Computed values

We ran r2SCAN on orthorhombic barium lanthanum copper oxide Ba₂LaCu₄O₈ (space group Cmmm) and found that its abs(CQ) for La is 59.7 MHz and its highest zero-field quadrupole resonance frequency of the La nuclei is 12.8 MHz. We ran WC on Ba3HfTi2O9 (space group Amm2) (remark: doubtful: it includes the strain energy of another functional's geometry) and found that its formation energy from the elements is -3.3 eV atom⁻¹.